Calculated properties

r²SCAN+rVV10 predicts that Ag2Au4S3 (Pnn2, #34) has a net magnetic moment of 0.00 μB per formula unit.
r²SCAN gives LuY5Pt4 (P4/mbm, #127) a magnetic moment of 0.00 μB per formula unit.
r²SCAN predicts that NdZnAsO (P4/nmm) (remark: 4f moments left out) has a magnetic moment of 0.00 μB/formula unit.
r²SCAN gives CoCuGa2 (Fm-3m, #225) a total magnetic moment of 0.00 μB/formula unit.
r²SCAN gives RbNaTa2O6 (Pmm2, #25) a total spin moment of 0.00 μB/formula unit.
r²SCAN predicts that antiperovskite Sm3SnC (remark: 4f moments left out) has a magnetic moment of 0.00 μB per formula unit.
r²SCAN predicts that Tb2Mo2Fe15 (R-3m, #166) (remark: 4f moments left out) has a net magnetic moment of 36.35 μB/formula unit.
GGA-PBEsol predicts that La6CuCd2 (P-62m, #189) has a magnetic moment of 0.00 μB/formula unit.